hexagonal GST-147 (space group P-3m1, trigonal) by r²SCAN+rVV10 → total magnetic moment per atom 0.00 μB/atom
ZrNiAg (space group P4/nmm, tetragonal) by DFT-r2SCAN → Drude plasma frequency 4.01 eV, rms electron group velocity at EF 5.42 ×10⁵ m/s, ρ0λ product 16.8 ×10⁻¹⁶ Ω m², lowest plasma frequency ωp 3.40 eV, maximum plasma frequency 4.29 eV, ρ × λ (best axis) 14.6 ×10⁻¹⁶ Ω m²
zirconium monosilicide (space group Fm-3m, cubic) by DFT-HSE06 → calculated band-gap energy 0.00 eV [expt.: ZrSi (B27, Pnma): band gap 0 eV (metallic, no gap)]
Ag6TaVS8 (space group P-4m2, tetragonal), mobile electrons by r²SCAN + SOC (remark: The undoped crystal's own electrons and holes change the coefficient by 10 μV/K or more up to 10¹⁸ per cm³ at 600 K and up to 10¹⁹ at 900 K, and the second set's often at heavier doping and lower temperature too. Those values, of which some even have their sign reversed, hang on the gap, and on giving electrons and holes the same relaxation time. r2SCAN usually makes a gap too narrow. HSE06 gives these bands a gap of 1.84 eV; The electrons are so heavy that they may hop rather than move in bands, which the calculation assumes) → thermoelectric power at 300 K and a carrier density of 1e+18 cm⁻³ -719 uV/K, thermoelectric power at 300 K and a carrier density of 1e+19 cm⁻³ -520 uV/K, thermoelectric power at 300 K and a carrier density of 1e+20 cm⁻³ -321 uV/K, thermoelectric power at 300 K and a carrier density of 1e+21 cm⁻³ -116 uV/K
In3PAsSb (space group Pm, monoclinic), point defect Si_As (site 1 of 2), sublattice concentration 1/4 by DFT-HSE06 (remark: doubtful: it includes the strain energy of another functional's geometry) → substitution energy 1.70 eV
LaSb1−xPx (x = 0.756) (space group Fm-3m, cubic), substitutionally disordered alloy by r²SCAN+rVV10 → V/N 29.4 Å³ per atom
Na2LaBiS4 (space group P2/m, monoclinic) by WC → calculated band-gap energy 1.82 eV
antiperovskite Dy3AlC by r²SCAN + SOC (remark: The undoped crystal's own electrons and holes change the coefficient by 10 μV/K or more up to 10²⁰ per cm³ at 300 K, up to 10²¹ at 600 K and up to 10²¹ at 900 K, and the second set's often at heavier doping and lower temperature too. Those values, of which some even have their sign reversed, hang on the overlap, and on giving electrons and holes the same relaxation time. r2SCAN can close a real gap. In the DFT code and without spin-orbit coupling, HSE06 gives these bands no gap) → intrinsic carrier concentration at 300 K 9.5e+19 cm⁻³, intrinsic carrier concentration at 600 K 2e+20 cm⁻³, intrinsic carrier concentration at 900 K 3.7e+20 cm⁻³
silver oxalate (space group P2_1/c, monoclinic) by DFT-r2SCAN → gravimetric heat capacity at constant volume (298 K) 0.438 J g⁻¹ K⁻¹
Y4SnSe2 (space group Cmcm, orthorhombic) by r²SCAN+rVV10 → calculated band-gap energy 0.00 eV
Ag2CuAsTe4 (space group I-4, tetragonal), (110) biaxial strain, ε = +2% by DFT-r2SCAN → lowest optical phonon frequency at Γ (imaginary shown as negative) 25.37 cm-1
non-crystalline Zr18.18Al18.18O63.64 (at.%), point defect N_O by DFT-HSE06 (remark: this method failed its lab check; a learned potential made the glass) → standard deviation of the (+1/0) charge transition level above the VBM across sites 0.21 eV, standard deviation of the (0/-1) charge transition level above the VBM across sites 0.45 eV, standard deviation of the (+1/-1) charge transition level above the VBM across sites 0.26 eV
Ti3Ni2RhGa3 (space group P-62m, hexagonal) by DFT-r2SCAN → ε1 at 633 nm 11, imaginary permittivity ε″ at 633 nm 31
Ba2InAl (space group Imm2) by DFT-r2SCAN → N(EF) 0.66 per eV per atom
MnAl2H5 (space group I4mm, tetragonal) by r²SCAN + SOC → valence-band spin-splitting energy 0.00 meV, VB spin-splitting coefficient α 0.08 eV Å, spin splitting of the conduction band 12 meV
Ti2ZrMoSe8 (space group C2/m) by r²SCAN+rVV10 → electronic density of states near the Fermi level (within about 0.4 eV) 0.308 states/eV per atom, spin polarization P close to the Fermi level 50.56 %, maximum atom-resolved spin moment 1.598 μ_B